Computed values

* Ta3Nb4Mn in P4/mmm: r²SCAN+rVV10 conventional cell volume 135.5 Å³, number of formula units Z 1
* rhombohedral GeSe: MACE-MPA-0 (machine-learned potential) conventional cell volume (hexagonal axes) 141.1 Å³, number of atoms in the cell 6, volume per atom 23.52 Å³
* kieserite (MgSO4·H2O): r2SCAN meta-GGA conventional cell volume 355.7 Å³, number of formula units Z 4
* Sc6NbTe7I7 in P321: r²SCAN+D4 conventional cell volume 1478 Å³, number of formula units Z 2, volume per atom 35.18 Å³
* Co2IrP3I5F9 in C2: r2SCAN meta-GGA conventional cell volume 2096 Å³, number of atoms in the cell 80
* Zr8N9 in P63/mmc: r2SCAN meta-GGA conventional cell volume (34 atoms) 418.2 Å³
* AgRuO3 in Pmmm: r2SCAN meta-GGA conventional cell volume (5 atoms) 59.90 Å³
* EuH in Fm-3m: r2SCAN meta-GGA conventional cell volume 141.4 Å³, number of atoms in the cell 8
* K4SiSe2S2 in P21212: r²SCAN+rVV10 conventional cell volume (Z = 2) 540.0 Å³, volume per atom 30.00 Å³
* Al47PbSi16 in I4/mmm: r2SCAN meta-GGA conventional cell volume 2003 Å³, number of formula units Z 2, volume per atom 15.65 Å³
* Ba2Ag3Ge in Pmm2: r2SCAN meta-GGA conventional cell volume 177.2 Å³, number of atoms in the cell 6
* LiCuO2 in C2/m: HSEsol conventional cell volume (Z = 2) 72.00 Å³
* CuO in P63mc: MACE-MPA-0 (machine-learned potential) (remark: doubtful: it relaxed to a cell whose proportions differ from the given one's by over 8%) conventional cell volume (Z = 2) 46.17 Å³
* MnPd2Co in I4/mmm: r2SCAN meta-GGA conventional cell volume 112.4 Å³, number of formula units Z 2, volume per atom 14.05 Å³
* BAl2Sb2As in P3m1: WC conventional cell volume 284.6 Å³, number of formula units Z 2
* ScGe2SbS5 in P3m1: rev-vdW-DF2 conventional cell volume 192.2 Å³, number of formula units Z 1
* HgGaSbSe in R3m: SevenNet-l3i5 (machine-learned potential) conventional cell volume (hexagonal axes) 363.8 Å³, number of formula units Z 3
* ThFeSi in I41md: r2SCAN meta-GGA conventional cell volume 243.6 Å³, number of atoms in the cell 12
* TiMnFe4 in P-6m2: MACE-MPA-0 (machine-learned potential) conventional cell volume (Z = 2) 146.6 Å³, volume per atom 12.22 Å³
* CaMgO2 in P4/nmm: SevenNet-l3i5 (machine-learned potential) conventional cell volume 105.4 Å³, number of formula units Z 2, volume per atom 13.17 Å³
* In2Al3As5 in I-4m2: PET-OMat-S+D3(BJ) (machine-learned potential) conventional cell volume 497.9 Å³, number of formula units Z 2
* In2AlAs3 in P3m1: PBE+D3(BJ) conventional cell volume 159.9 Å³, number of formula units Z 1
* K2Mo2O7 in P-1: HSE06+D3 conventional cell volume 340.8 Å³, number of atoms in the cell 22, volume per atom 15.49 Å³
* Au in Fm-3m: DFT (PBE) conventional cell volume 72.78 Å³, number of atoms in the cell 4